Sr3Ir8B6 (space group Fmmm, #69) / r²SCAN / density of states at the Fermi energy including spin-orbit interaction: 0.20 per eV per atom
Ca2HfRh4As3 (space group P-4m2, #115) / r²SCAN / density of states at the Fermi energy including spin-orbit interaction: 0.39 per eV per atom
TiAu2Zn (space group P4/mmm, #123) / r²SCAN / density of states at the Fermi energy including spin-orbit interaction: 0.51 per eV per atom
SrTaNbIr2 (space group I-4m2, #119) / r²SCAN / density of states at the Fermi energy including spin-orbit interaction: 0.57 per eV per atom
Sr2ZnTaO6 (space group P2_1/c, #14) / r²SCAN / density of states at the Fermi energy including spin-orbit interaction: 0.34 per eV per atom
La4ScTe5 (space group R-3m, #166) / r2SCAN+rVV10 / density of states at the Fermi energy including spin-orbit interaction: 0.69 per eV per atom
Y3Pt2 (space group P4/mbm, #127) / r²SCAN / density of states at the Fermi energy including spin-orbit interaction: 0.56 per eV per atom / cohesion energy calculated with SO coupling: 5.60 eV atom⁻¹
Co4Ir (space group I4/m) / r²SCAN / density of states at the Fermi energy including spin-orbit interaction: 0.74 per eV per atom / cohesion energy calculated with SO coupling: 4.96 eV atom⁻¹
Hf4SiTe5 (space group C2/m, #12) / r2SCAN+rVV10 / density of states at the Fermi energy including spin-orbit interaction: 0.42 per eV per atom
SrAu4 (space group C2/m) / r²SCAN / density of states at the Fermi energy including spin-orbit interaction: 0.30 per eV per atom
InGe2Te3 (space group Immm, #71) / r2SCAN+rVV10 / density of states at the Fermi energy including spin-orbit interaction: 0.35 per eV per atom
Sc5Rh4Au (space group P4/mmm, #123) / r²SCAN / density of states at the Fermi energy including spin-orbit interaction: 0.33 per eV per atom
MgAu8Ga2 (space group P-1, #2) / r²SCAN / density of states at the Fermi energy including spin-orbit interaction: 0.22 per eV per atom
Sn5Te6 (space group R-3m) / r2SCAN+rVV10 / density of states at the Fermi energy including spin-orbit interaction: 0.41 per eV per atom
Ca2PtP2 (space group C2/m, #12) / r²SCAN / density of states at the Fermi energy including spin-orbit interaction: 0.26 per eV per atom / cohesion energy calculated with SO coupling: 4.44 eV atom⁻¹
NiAs-type TiSb (space group P6_3/mmc, #194) / r²SCAN / density of states at the Fermi energy including spin-orbit interaction: 0.77 per eV per atom